Calculated properties

When the (010) SrYAgTe3 surface [Cmcm] (Sr-terminated, with 2 Te beneath, from the bulk band edges) is calculated with HSE06, the surface electron affinity is 2.21 eV.

We ran r2SCAN on the (11-1) Cu2ScO4 surface [C2/c] (O-terminated, with O and 3 Cu beneath, from the bulk band edges) and found that its surface electron affinity is 6.47 eV.

When the (010) surface of Mg2GeO4 [Pnma] (ending in half a plane of Mg over O, from the bulk band edges) is calculated with r2SCAN, the surface electron affinity is 2.91 eV.

When substitutional Bi on the Se site (BiSe) in a sheet of MgPSe3 (1 in 24) is calculated with r2SCAN+D3(BJ) (remark: doubtful), the electron affinity is 4.72 eV.

We ran r2SCAN on the (111) gallium tantalate surface [C2/m] (O-terminated, with TaO and Ga beneath, from the bulk band edges) and found that its surface electron affinity is 3.29 eV.

We ran HSE06 on the (101) La2MoO6 surface [I41/acd] (O-terminated, with half a plane of O, La and Mo beneath, from the bulk band edges) and found that its surface electron affinity is 2.96 eV.

When the (110) Cs3AlO3 surface [P21/c] (terminated by Cs (out of CsO), with O, Cs (out of CsO), O, Cs, Al and 2 O beneath, from the bulk band edges) is calculated with HSE06, the surface electron affinity is -0.88 eV.

We ran PBEsol on the (11-20) ordered Cd0.25Zn0.75S0.5Te0.5 surface [P3m1] (6.2 Å film) and found that its surface electron affinity is 3.68 eV.

We ran r2SCAN on the (100) zinc-blende aluminum arsenide surface [F-43m] (terminated by half a plane of Al, with As beneath, from the bulk band edges) and found that its surface electron affinity is 3.71 eV. Experimentally, AlAs (F-43m) has a surface electron affinity of 3.5 eV (300 K).

We ran HSE06 on the (103) Sr2Ca2P2O surface [I4/mmm] (terminated by half a plane of Sr2Ca, with P beneath, from the bulk band edges) and found that its surface electron affinity is 0.29 eV.

We ran r2SCAN+rVV10 on the (010) Ba2MnScS5 surface [Cmc21] (S-terminated, with S and Mn beneath, from the bulk band edges) and found that its surface electron affinity is 5.03 eV.

We ran LDA on the (100) PbB2Se4 surface [I422] (7.4 Å film) and found that its surface electron affinity is 4.23 eV.

We ran r2SCAN on the (010) FeBi2F8 surface [C2/m] (11.0 Å film) and found that its surface electron affinity is 3.24 eV.

We ran HSE06 on a 2D sheet of Pb2Bi2S5 and found that its electron affinity is 5.15 eV.

When the (010) mullite-type YMn2O5 surface (terminated by 2 O, with Y beneath, from the bulk band edges) is calculated with r2SCAN+U, the surface electron affinity is 3.13 eV.

We ran HSE06 on the (010) LuBiO4 surface [C2/c] (terminated by 2 O, with Lu beneath, from the bulk band edges) and found that its surface electron affinity is 6.59 eV.